| Crystal | Space group | Functional | Wavelength of the reflectance dip [nm] | Reflectance at the dip minimum [%] |
|---|---|---|---|---|
| zinc germanium diarsenide (ZnGeAs2) | #160 | r²SCAN | 690 | 31 |
| Th4GeAsS2 | #10 | r2SCAN+rVV10 | 440 | 27 |
| KCu4S3 | #123 | r²SCAN | 670 | 12 |
| ZrNi4Al | F-43m | r²SCAN | 530 | 50 |
| Y8CTe3Se3 | #166 | r2SCAN+rVV10 | 410 | 19 |
| CaCuGa5 | #123 | r²SCAN | 700 | 71 |
| TiTaCrCo | F-43m | r²SCAN | 580 | 56 |
| Ca2RuRhGe2 | P-4m2 | r²SCAN | 430 | 38 |
| ZrZnAl | P-6m2 | r²SCAN | 420 | 41 |
| LaY2Al9 | #166 | r²SCAN | 410 | 61 |
| ScPdAuSn | F-43m | r²SCAN | 440 | 31 |
| kotulskite (palladium monotelluride) | - | r²SCAN | 720 | 73 |
| Ru3Si | P4/mmm | r²SCAN | 550 | 56 |
| Sr2CaRh2 | #71 | r²SCAN | 480 | 42 |
| Pd5AuAl6 | #65 | r²SCAN | 560 | 30 |
| Hf2PdAu6 | #12 | r²SCAN | 390 | 45 |
| Sc2TiRh5Si2 | #127 | r²SCAN | 580 | 47 |
| CuZnS2 | #115 | r²SCAN | 470 | 5 |
| BaN2F | #59 | r²SCAN | 620 | 1 |
| Mg2RhGe2 | #12 | r²SCAN | 520 | 46 |
| Zr5Zn4Si4 | #87 | r²SCAN | 570 | 48 |
| manganese diselenide (MnSe2) | #64 | r2SCAN+rVV10 | 540 | 41 |
| Mn3Rh4Sb | I4/mmm | r²SCAN | 410 | 40 |
| holmium hexaboride (HoB6) | #221 | r²SCAN | 610 | 4 |